{"formula": "BiNbBr", "sg": "P3m1", "xc": "PBE+D3(BJ)", "unit cell volume [Å³]": 72.57, "number of formula units Z": 1}
{"formula": "Cu₄Ni", "sg": "I4/m", "xc": "r²SCAN", "unit cell volume (10 atoms) [Å³]": 111.9}
{"formula": "HfZrO2S2", "sg": "R-3m", "xc": "r2SCAN+rVV10", "unit cell volume (hexagonal axes) [Å³]": 598.3, "number of atoms in the cell": 36}
{"formula": "ZnMgS₂", "sg": "Pna2₁", "xc": "HSE", "unit cell volume [Å³]": 341.3, "number of formula units Z": 4}
{"formula": "LuRb₃BrCl₅", "sg": "P1", "xc": "HSE", "unit cell volume [Å³]": 362.5, "number of atoms in the cell": 10}
{"formula": "TiCoNi2Al2", "sg": "P3m1", "xc": "MACE-MPA-0 (machine-learned potential)", "unit cell volume [Å³]": 74.40, "number of formula units Z": 1}
{"formula": "ScTe₂", "sg": "P1̄", "xc": "GGA-PBEsol", "unit cell volume (Z = 2) [Å³]": 171.5}
{"formula": "GaAu₂Co₂Sb", "sg": "P6̄m2", "xc": "MACE-MPA-0 (machine-learned potential)", "unit cell volume [Å³]": 94.00, "number of formula units Z": 1}
{"formula": "alpha-BaZrP2O8", "sg": "C2/m", "xc": "r²SCAN", "unit cell volume [Å³]": 360.7, "number of formula units Z": 2}
{"formula": "Al₂Ir", "sg": "Fm3̄m", "xc": "BEEF-vdW", "unit cell volume [Å³]": 205.6, "number of formula units Z": 4}
{"formula": "Bi₄S₃Te₃", "sg": "C2/m", "xc": "PBE+D3(BJ)", "unit cell volume (20 atoms) [Å³]": 603.0, "volume per atom [Å³]": 30.15}
{"formula": "Cd₃MgS₄", "sg": "P4̄3m", "xc": "HSE", "unit cell volume [Å³]": 198.0, "number of formula units Z": 1}
{"formula": "PtAs2", "sg": "P-3m1", "xc": "GGA-PBE", "unit cell volume (Z = 1) [Å³]": 57.00}
{"formula": "PbRu₂La₂", "sg": "Cmmm", "xc": "r²SCAN", "unit cell volume (10 atoms) [Å³]": 257.1, "volume per atom [Å³]": 25.71}
{"formula": "AcB₃H₁₂", "sg": "Fm3̄c", "xc": "r²SCAN", "unit cell volume (Z = 8) [Å³]": 1757}
{"formula": "Ti₂SiN", "sg": "R3̄m", "xc": "r²SCAN", "unit cell volume (hexagonal axes, 12 atoms) [Å³]": 150.7}